At the r²SCAN+D3(BJ) level, Bi2Te2S (space group C2/m) shows a unit cell volume of 317.9 Å³ and a number of atoms in the cell of 10.
According to r²SCANh, NaLaOsH6 (space group F-43m) has a unit cell volume of 392.4 Å³, a number of atoms in the cell of 36 and a volume per atom of 10.90 Å³.
According to MS-B86bl, ScInN2 (space group P3m1) has a unit cell volume of 61.33 Å³ and a number of formula units Z of 1.
At the GFN1-xTB (tight binding) level, beta-tin shows a unit cell volume of 89.05 Å³, a number of atoms in the cell of 4 and a volume per atom of 22.26 Å³.
At the DFT-PBEsol level, TiPdZn2 (space group P4/mmm) shows a unit cell volume of 57.56 Å³, a number of atoms in the cell of 4 and a volume per atom of 14.39 Å³.
At the PET-OMat-S (machine-learned potential) level, Sc2ZnGa (space group Fm-3m) shows a unit cell volume (Z = 4) of 300.7 Å³ and a volume per atom of 18.79 Å³.
According to DFT (r2SCAN), ZrSnTe3 (space group Fddd) has a unit cell volume (80 atoms) of 2739 Å³.
At the HSE06+D3 level, CoO (space group P63/mmc) shows a unit cell volume (Z = 6) of 113.0 Å³.